First-principles data

Eu<sub>2</sub>H<sub>3</sub>F (space group P-3m1) by DFT (r2SCAN) => cell volume (Z = 1) 76.24 Å³
MgGaAlSe<sub>2</sub>STe (space group P1) by PET-OMAD-S+D3(BJ) (machine-learned potential) => conventional cell volume (7 atoms) 171.5 Å³
AgO (space group P4<sub>2</sub>/mmc) by hybrid DFT (HSE06) => cell volume (4 atoms) 58.36 Å³
La2PdSi (space group Amm2) by SevenNet-0 (machine-learned potential) => cell volume 210.8 Å³, number of formula units Z 2
L10 FePt (space group P4/mmm) by LAK => volume of the conventional unit cell 29.16 Å³, number of formula units Z 1
CuBr<sub>3</sub> (space group C2/m) by rVV10 => cell volume 405.6 Å³, number of atoms in the cell 16, volume per atom 25.35 Å³
In<sub>3</sub>Al<sub>2</sub>Sb<sub>3</sub>As<sub>2</sub> (space group Cm) by DFT (r2SCAN) => unit cell volume (20 atoms) 596.8 Å³, volume per atom 29.84 Å³
La<sub>6</sub>AlAs (space group P4/mmm) by PET-OMat-S (machine-learned potential) => unit cell volume (Z = 1) 237.2 Å³
Cd<sub>2</sub>Si<sub>2</sub>PSbAs<sub>2</sub> (space group C2) by hybrid DFT (HSE06) => unit cell volume 394.8 Å³, number of formula units Z 2
K<sub>3</sub>SbTe<sub>4</sub> (space group R3c) by DFT (PBE) => conventional cell volume (hexagonal axes, Z = 6) 1952 Å³
Fe<sub>2</sub>Al<sub>2</sub>Se<sub>5</sub> (space group Cm) by r2SCAN+U+rVV10 => volume of the conventional unit cell 403.9 Å³, number of atoms in the cell 18, volume per atom 22.44 Å³
SrAgAsO<sub>4</sub> (space group Cmcm) by r2SCAN+D4 => unit cell volume (28 atoms) 420.7 Å³